Computed values

Task: estimate the r2SCAN result for NiPdO in P4/mmm.
Answer: electric field gradient V_zz at Ni 2.18 ×10²¹ V/m², Ni quadrupolar asymmetry parameter η_Q 0.19, absolute value of the nuclear quadrupole coupling constant of nickel 8.52 MHz, highest nuclear quadrupole resonance frequency of nickel 4.29 MHz, electric field gradient V_zz at O 5.40 ×10²¹ V/m² and O quadrupolar asymmetry parameter η_Q 0.11

Task: estimate the GW (G0W0 from r²SCAN) result for Y2MoO6 in C2/c.
Answer: calculated smallest direct band-gap energy E_g,dir 4.19 eV, quasi-particle pole strength at the valence band top 0.77, Z(CBM) 0.78, calculated E_gap with SO coupling 4.17 eV and calculated min. direct gap (incl. SOC) 4.18 eV

Task: estimate the r²SCAN+rVV10 shifted to the HSE06 gap result for RbNaAgP in P2_1/m.
Answer: refractive index n at 37° from [100] (λ = 589 nm) 2.79, refractive index at 589 nm at 47° to the c axis 3.47 and refractive index at 589 nm for light polarized along b 4.07

Task: estimate the r²SCAN+rVV10 result for 119Sn Mössbauer spectroscopy of CdZnSn2Sb4 in I-4.
Answer: average isomer shift relative to CaSnO3 or SnO2 1.97 mm/s

Q: What does HISS give for Ti2MnFePt4 in Cmmm?
A: The mean atomic volume is 14.8 A^3/atom.

Q: What does r2SCAN give for Sr3Pd8Au in R-3m?
A: The ΔE_f is -0.57 eV atom⁻¹.

Task: estimate the r2SCAN result for Y2CuO4 in I4/mmm.
Answer: bulk/shear modulus ratio 2.34, longitudinal elastic wave velocity (v_l) 6.55 km/s, v_t 3.42 km/s, average acoustic velocity 3.82 km/s, Debye temperature T_D 493 K and κ_min 1.4 W/mK

Q: What does r²SCAN+rVV10 give for BaSrAg2As2 in P-3m1?
A: The square root of the c-axis mean-square displacement (MSD) of As at 298 K is 0.126 angstrom and the root mean square atomic displacement (As, ⊥ c, 298 K) is 0.085 angstrom.

Task: estimate the r2SCAN result for RbNiO2 in P-1.
Answer: shear modulus μ 21 GPa and elastic modulus 55 GPa

Task: estimate the HSE06 with spin–orbit coupling result for holes in CsGeTaS5 in P-1.
Answer: Seebeck coefficient S at T = 600 K and doping concentration 1e+18 cm⁻³ 702 uV/K, Seebeck coefficient S at T = 600 K and doping concentration 1e+19 cm⁻³ 504 uV/K, Seebeck coefficient S at T = 600 K and doping concentration 1e+20 cm⁻³ 308 uV/K and Seebeck coefficient S at T = 600 K and doping concentration 1e+21 cm⁻³ 132 uV/K

Task: estimate the r2SCAN result for Ti2NbWCo4Al4 in Cm.
Answer: N(E) within ~0.4 eV of E_F 0.628 states/eV per atom

Task: estimate the r²SCAN+rVV10 result for francisite-type BiCu3O2(SeO3)2I (at 300 K).
Answer: median group velocity of heat-carrying phonons along the direction of lowest thermal conductivity 1.4 km/s and median lifetime of the phonons responsible for heat conduction along the hardest heat-flow direction 15 ps

Q: What does r2SCAN give for MgCu6Al8 in R-3?
A: The electric field gradient V_zz at Mg is 2.56 ×10²¹ V/m², the Mg quadrupolar asymmetry parameter η_Q is 0.00, the absolute value of the nuclear quadrupole coupling constant of magnesium is 12.3 MHz, the highest nuclear quadrupole resonance frequency of magnesium is 3.69 MHz, the electric field gradient V_zz at Cu is -0.46 ×10²¹ V/m² and the Cu quadrupolar asymmetry parameter η_Q is 0.66.

Q: What does r²SCAN with HSE06 band edges give for Mg on Li's site in Li2HfO3 in C2/c (site 4e at 0 0.24 0.25) (remark: further charges may be stable)?
A: The number of unpaired electrons in the +1 charge state is 0.00 and the number of unpaired electrons in the 0 charge state is 1.

Task: estimate the r²SCAN shifted to the HSE06 gap result for Mg2ScSbO6 in R3.
Answer: n_o(589 nm) 1.90 and c-axis refractive index at 589 nm 1.87

Task: estimate the r²SCAN+rVV10 result for Y3Ag4InS8 in R-3m.
Answer: electric field gradient V_zz at Y 2.79 ×10²¹ V/m², Y quadrupolar asymmetry parameter η_Q 0.34, electric field gradient V_zz at In 0.70 ×10²¹ V/m², In quadrupolar asymmetry parameter η_Q 0.39, absolute value of the nuclear quadrupole coupling constant of indium 13.0 MHz and highest nuclear quadrupole resonance frequency of indium 2.14 MHz